With r2SCAN, we obtain for olivine-type Mg2SnSe4 a unit cell volume of 710.1 Å³ and a number of formula units Z of 4.
With PBEsol, we obtain for NiAuSn4 in P4/mmm a unit cell volume (6 atoms) of 133.8 Å³.
With LAK, we obtain for XA-type Fe2CoSi a unit cell volume of 183.5 Å³ and a number of formula units Z of 4.
Calculations on Pd2Ag2Ga in Fmmm with HSE06 yield a unit cell volume (20 atoms) of 316.6 Å³.
With r2SCAN, we obtain for U2Pt in Pnma a unit cell volume of 254.5 Å³ and a number of atoms in the cell of 12.
With r2SCAN, we obtain for beta-yttrium disilicate a unit cell volume (Z = 2) of 287.0 Å³.
Calculations on K2Hg2PtCl8 in C2/m with r2SCAN+rVV10 yield a unit cell volume (26 atoms) of 672.9 Å³.
Calculations on Ti2VIr in Fm-3m with PBEsol yield a unit cell volume of 230.7 Å³, a number of formula units Z of 4 and a volume per atom of 14.42 Å³.
Calculations on Al6N5As in R3 with SevenNet-l3i5 (machine-learned potential) yield a unit cell volume (hexagonal axes, 36 atoms) of 440.2 Å³ and a volume per atom of 12.23 Å³.
Calculations on Ag5Cu3 in C2/m with r2SCAN yield a unit cell volume (16 atoms) of 242.2 Å³.
Calculations on MoTiSe3Te in P2_1/m with rev-vdW-DF2 yield a unit cell volume (12 atoms) of 265.0 Å³.
Calculations on TaPd6Al in P4/mmm with LDA yield a unit cell volume of 114.4 Å³ and a number of formula units Z of 1.
Calculations on rock-salt SrSe in Fm-3m with WC yield a unit cell volume (8 atoms) of 239.9 Å³.
With r2SCAN, we obtain for YPt2 in Cmcm a unit cell volume of 231.2 Å³ and a number of atoms in the cell of 12.
Calculations on La4P3Te in Pm-3m with PET-OMAD-S (machine-learned potential) yield a unit cell volume (Z = 1) of 228.0 Å³ and a volume per atom of 28.49 Å³.
With r2SCAN, we obtain for Ga3P2Sb in I-4m2 a unit cell volume (Z = 2) of 274.4 Å³.
With r2SCAN+rVV10, we obtain for TiNbSiC in P-3m1 a unit cell volume of 106.6 Å³ and a number of atoms in the cell of 8.
With r2SCAN, we obtain for SrPd3S4 in Pm-3n a unit cell volume (Z = 2) of 306.7 Å³.
Calculations on Rb6CdO4 in P63mc with r2SCAN yield a unit cell volume (Z = 2) of 494.3 Å³.
With PBEsol, we obtain for IrPtSi2 in Pmc2_1 a unit cell volume (Z = 2) of 116.2 Å³ and a volume per atom of 14.53 Å³.
Calculations on CdMg2ZnS4 in C2 with PBEsol yield a unit cell volume (16 atoms) of 354.9 Å³.
With rVV10, we obtain for stolzite (lead tungstate) a unit cell volume (Z = 4) of 371.3 Å³ and a volume per atom of 15.47 Å³.
With PBEsol, we obtain for PtAuGa2 in Pmc2_1 a unit cell volume of 131.8 Å³ and a number of formula units Z of 2.
With r2SCAN+U, we obtain for Mg5Ni2O8 in P42/mmc a unit cell volume of 288.3 Å³, a number of atoms in the cell of 30 and a volume per atom of 9.610 Å³.
Calculations on Mg3Cd2ZnS6 in P-4m2 with BEEF-vdW yield a unit cell volume (12 atoms) of 285.2 Å³.
With r2SCAN, we obtain for Fr2Np3O8(TeO3)2 in P-1 a unit cell volume (21 atoms) of 422.1 Å³.
With PBEsol, we obtain for perovskite YTiO3 a unit cell volume of 225.4 Å³ and a number of atoms in the cell of 20.
With MACE-MPA-0 (machine-learned potential), we obtain for CaPtLi2 in P4/mmm a unit cell volume of 78.51 Å³ and a number of formula units Z of 1.
With PBEsol, we obtain for BaTiPb2O6 in P4mm a unit cell volume of 145.0 Å³ and a number of atoms in the cell of 10.
With PET-OMAD-S (machine-learned potential), we obtain for Pb2CGe in P3m1 a unit cell volume (4 atoms) of 98.38 Å³.
With SevenNet-0 (machine-learned potential), we obtain for Rb2ZrBr6 in Fm-3m a unit cell volume (36 atoms) of 1326 Å³ and a volume per atom of 36.84 Å³.
With PET-OMAD-S (machine-learned potential), we obtain for hexagonal cadmium telluride a unit cell volume (4 atoms) of 137.1 Å³.